{"formula": "Pd₄Cu₃Al₂", "sg": "P3̄m1, No. 164", "xc": "DFT-r2SCAN", "E above hull [meV/atom]": 30, "E_coh [eV atom⁻¹]": 4.46, "density of states at the Fermi energy [per eV per atom]": 0.19, "unenhanced Sommerfeld coefficient γ [mJ/(mol K²)]": 3.96, "crystallographic density D_x [g/cm^3]": 9.25}
{"formula": "TiAl₂", "sg": "P2/m, No. 10", "xc": "PBEsol+DMFT", "γ_el [mJ/(mol K²)]": 3.189}
{"formula": "TiHfSSe₃", "sg": "P3m1, No. 156", "case": "1.5 GPa", "xc": "PBEsol+DMFT", "γ_el [mJ/(mol K²)]": 1.206}
{"formula": "BaRh₂Sn", "sg": "P6₃/mmc, No. 194", "xc": "PBEsol+DMFT", "γ_el [mJ/(mol K²)]": 7.372}
{"formula": "GaNb3(PO4)6", "sg": "R3", "xc": "DFT-r2SCAN", "phonon entropy at 50 K [J/(mol K)]": 41, "phonon entropy at 100 K [J/(mol K)]": 136, "phonon entropy at 200 K [J/(mol K)]": 354, "phonon entropy at 298 K [J/(mol K)]": 544, "phonon entropy at 600 K [J/(mol K)]": 993, "phonon entropy at 1000 K [J/(mol K)]": 1384}
{"formula": "OsI₂Cl₈", "sg": "C2/m, No. 12", "xc": "r2SCAN+rVV10", "E above hull [meV/atom]": 20, "E_coh [eV atom⁻¹]": 2.48, "density of states at the Fermi energy [per eV per atom]": 0.05, "unenhanced Sommerfeld coefficient γ [mJ/(mol K²)]": 1.3, "crystallographic density D_x [g/cm^3]": 3.74, "formation energy per atom including spin-orbit coupling [eV atom⁻¹]": -0.486}
{"formula": "ZrTaTe4", "sg": "P-3m1", "xc": "PBEsol+DMFT at 600 K with a fixed double counting", "magnetic-ion contribution to the states at the poorer edge of the DMFT gap (0 if there is no gap or a wide band sets it) [%]": 0.00, "electronic heat capacity coefficient by DMFT [mJ/(mol K²)]": 10.02}
{"formula": "RbCuMnSe₂S", "sg": "P2₁/m, No. 11", "xc": "DFT-r2SCAN", "E above hull [meV/atom]": 36, "E_coh [eV atom⁻¹]": 3.47, "density of states at the Fermi energy [per eV per atom]": 0.32, "unenhanced Sommerfeld coefficient γ [mJ/(mol K²)]": 4.50, "crystallographic density D_x [g/cm^3]": 4.64}
{"formula": "Ta₄GeC₂P", "sg": "P6̄m2, No. 187", "xc": "DFT-r2SCAN", "E above hull [meV/atom]": 14, "E_coh [eV atom⁻¹]": 7.48, "density of states at the Fermi energy [per eV per atom]": 0.25, "unenhanced Sommerfeld coefficient γ [mJ/(mol K²)]": 4.80, "crystallographic density D_x [g/cm^3]": 12.8, "formation energy per atom including spin-orbit coupling [eV atom⁻¹]": -0.688}
{"formula": "La₂Ag₃Ga", "sg": "Pmm2, No. 25", "xc": "DFT-r2SCAN", "E above hull [meV/atom]": 23, "E_coh [eV atom⁻¹]": 3.63, "density of states at the Fermi energy [per eV per atom]": 0.65, "unenhanced Sommerfeld coefficient γ [mJ/(mol K²)]": 9.24, "crystallographic density D_x [g/cm^3]": 7.64}
{"formula": "Ba₂BiFeO₆", "sg": "Fm3̄m, No. 225", "xc": "r2SCAN+U", "phonon entropy at 50 K [J/(mol K)]": 19, "phonon entropy at 100 K [J/(mol K)]": 73, "phonon entropy at 200 K [J/(mol K)]": 176, "phonon entropy at 298 K [J/(mol K)]": 256, "phonon entropy at 600 K [J/(mol K)]": 416, "phonon entropy at 1000 K [J/(mol K)]": 540}
{"formula": "Co₃AgPd₂Sb₆", "sg": "R3̄, No. 148", "xc": "PBEsol+DMFT", "γ_el [mJ/(mol K²)]": 26.57}